When Br8Ge2Sn3 (P-3m1) is calculated with r²SCAN+rVV10, the cell volume (Z = 1) is 423.7 Å³. When AsAl3B2N6 (P3m1) is calculated with PET-MAD-S 1.6 (machine-learned potential), the unit cell volume (Z = 1) is 112.2 Å³.